DFT results

Compound & Symmetry & Theory & Result \\
\hline
Mn2N & Pnnm & PET-OMat-S (machine-learned potential) & volume of the conventional unit cell (Z = 2) 58.64 Å³ \\
Sr-Rh-Cu compound Sr$_2$Rh$_3$Cu & R-3m & r²SCAN & volume of the conventional unit cell (hexagonal axes, Z = 3) 338.0 Å³ \\
tungsten titanium carbide W$_2$TiC$_3$ & Cm & PET-OMat-S (machine-learned potential) & volume of the conventional unit cell 126.4 Å³; number of atoms in the cell 12 \\
PbSrTi2O6 & Fm-3m & PBE+U & volume of the conventional unit cell 495.4 Å³; number of atoms in the cell 40; volume per atom 12.38 Å³ \\
Mg-Zn-Al compound MgZn$_2$Al$_3$ & Immm & r²SCAN & volume of the conventional unit cell 411.6 Å³; number of formula units Z 4 \\
ZrW2CrMo2N6 & P312 & MACE-MPA-0 (machine-learned potential) & volume of the conventional unit cell 122.0 Å³; number of formula units Z 1 \\
Ga$_2$InP$_2$As & Pmm2 & GFN1-xTB (tight binding) & volume of the conventional unit cell 284.2 Å³; number of atoms in the cell 12 \\
indium aluminum arsenide InAl$_3$As$_4$ & Pmm2 & HSE06 & volume of the conventional unit cell 192.8 Å³; number of formula units Z 1 \\
Ta-Ru compound TaRu$_2$ & Fd-3m & PBE & volume of the conventional unit cell 372.9 Å³; number of formula units Z 8 \\
magnesium germanide MgGe$_2$ & P6/mmm & PET-MAD-S 1.6 (machine-learned potential) & volume of the conventional unit cell (Z = 1) 56.87 Å³; volume per atom 18.96 Å³ \\
C15 ZrMn2 & Fd-3m & PBEsol & volume of the conventional unit cell (24 atoms) 332.2 Å³; volume per atom 13.84 Å³ \\
InSnI3 & C2/m & r²SCAN & volume of the conventional unit cell (Z = 4) 838.7 Å³; volume per atom 41.93 Å³ \\
In$_4$NAs$_3$ & Pmm2 & r²SCAN & volume of the conventional unit cell 197.3 Å³; number of formula units Z 1; volume per atom 24.66 Å³ \\
potassium lanthanum titanium oxide KLaTi$_2$O$_6$ & P4/mmm & PBE & volume of the conventional unit cell 121.8 Å³; number of atoms in the cell 10 \\
Fr2CsScF6 & I4/m & r²SCAN & volume of the conventional unit cell (Z = 2) 451.4 Å³ \\
V$_2$Pt$_3$Se$_5$Te$_5$ & Cm & r2SCAN+D3(BJ) & volume of the conventional unit cell (Z = 2) 693.5 Å³ \\